Simulation summary

[LDA] Mo2V5, (100) film, t_film ≈ 9 Å, surface ∥ parent {332}_cubic: near-Fermi-level density of states (DOS, window half-width ≈ 0.2 eV) = 1.065 states/eV per atom